Simulation summary

* CoNiPt (space group Imm2): r²SCAN intensity reflection coefficient at 450 nm 65 %, intensity reflection coefficient at 550 nm 66 %, intensity reflection coefficient at 633 nm 68 %, intensity reflection coefficient at 650 nm 69 %
* Pd3CuAg2 (space group Cmmm): r²SCAN intensity reflection coefficient at 450 nm 51 %, intensity reflection coefficient at 550 nm 58 %, intensity reflection coefficient at 633 nm 62 %, intensity reflection coefficient at 650 nm 63 %